First-principles data

Cmcm Pd3S(111) on Pm-3m ScAl3(100) by r2SCAN+rVV10 => separation work 4.44 J/m2, shortest distance across the interface 2.40 Å, contact potential difference Φ(Pd₃S) − Φ(ScAl₃) 0.45 eV